Computed values

When Ba2BiInPd6 in C2/m is calculated with r2SCAN meta-GGA, the interband part of Im ε(ω) at a photon energy of 3 eV is 8.7 and the interband part of Im ε(ω) at a photon energy of 5 eV is 4.3. We ran PET-MAD-S 1.6 (machine-learned potential) on PbSi7C3Ge5 in R3m (remark: without LO-TO splitting) and found that its highest-frequency Γ mode without LO–TO splitting is 783 cm^-1. We ran HSE06+D3 on Be3Po4Zn in Pmn21 and found that its theoretical energy gap is 2.00 eV. When LuMnRbS3 in Cmcm is calculated with r2SCAN+rVV10, the E_form is -1.78 eV per atom. When Bi4SnS7 in P-3m1 is calculated with r2SCAN+rVV10, the cell volume per atom is 25.8 Å^3/atom. When the CaF6In(001) surface in Fm-3m (8.6 Å film) is calculated with r2SCAN meta-GGA, the mean nearest-neighbour distance is 2.088 Å, the distance between the top and bottom atomic planes of the slab is 8.617 Å and the closest atom–atom distance is 2.053 Å. When the CuC4ONH7Cl(110) surface in C2/m (O-terminated, with H beneath, from the bulk band edges) is calculated with HSE06 hybrid DFT, the CBM depth below vacuum is 2.12 eV. When C2Sc3Y3 in C2 is calculated with r2SCAN+SOC, the cell volume per atom is 22.6 Å^3/atom. When BiIn2Pt8 in P4/mmm is calculated with r2SCAN meta-GGA, the Bader partial charge averaged over Pt sites is -0.39 e, the Bader partial charge averaged over In sites is 1.17 e and the Bader partial charge averaged over Bi sites is 0.79 e. We ran r2SCAN+rVV10 on TiN(001)/monoclinic tungsten trioxide-type WO3(−101) (remark: this method failed its lab check) and found that its interfacial work of separation is 1.18 J m-2, its Wad (capped at 2γ_metal) is 1.18 J m-2 and its θc is 110 deg. When Cu2GeTe4Zn in Ama2 is calculated with r2SCAN meta-GGA, the cell volume per atom is 27.5 Å^3/atom. When Ti4Co5Ga in P4/mmm is calculated with r2SCAN meta-GGA, the resistivity × MFP, worst axis is 23.5 ×10⁻¹⁶ Ω m² and the current spin polarization is 61 %. We ran r2SCAN with spin–orbit coupling on valence-band holes in baylissite (K2Mg(CO3)2·4H2O) (remark: The holes are so heavy that they may hop rather than move in bands, which the calculation assumes) and found that its Seebeck coefficient α for a doping density of 1e+18/cm³ at 600 K is 857 μV K⁻¹, its Seebeck coefficient α for a doping density of 1e+19/cm³ at 600 K is 659 μV K⁻¹, its Seebeck coefficient α for a doping density of 1e+20/cm³ at 600 K is 460 μV K⁻¹ and its Seebeck coefficient α for a doping density of 1e+21/cm³ at 600 K is 258 μV K⁻¹. We ran PBEsol+DMFT at 600 K with a fixed double counting on FeLa2N7SiSr2Ti3 in P21/m (double counting: fixed, bands: pbesol, kelvin: 600) and found that its DMFT magnetic-ion character of the band-edge states (lesser of the two edge values, 0 if there is no gap or a broad band defines it) is 0.00 %. We ran r2SCAN shifted to the HSE06 gap on BaIr4Se8 in C2/m and found that its theoretical energy difference ΔE (absorption onset minus band gap) is 0.28 eV, its threshold energy for direct absorption of 10 per micrometer is 1.90 eV, its α_dir(589 nm) is 12 per μm and its ideal PCE at 0.5 μm absorber thickness (direct transitions only) is 24.4 %. When Cu2S4SiSr in I-42m is calculated with r2SCAN meta-GGA, the E_hull is 31 meV per atom, the cohesive energy of the solid is 4.29 eV per atom and the crystal density is 3.90 g/cm^3. Measurements on Cu2S4SiSr (trigonal) find a density of 3.825 g/cm³ (from X-ray cell).